DFT results

a learned potential predicts that Ta9VO25 in I-4 (pair: Ta V) has a lowest energy to swap two atoms with a machine-learned force field (MLFF-optimized cells, not reoptimized by DFT) of 1.41 eV and a MLIP energy of the most stable alternative ordering relative to the crystal (smallest cells, or any cell if clearly below the crystal, relaxed with the MLIP but not DFT) of 39 meV atom⁻¹.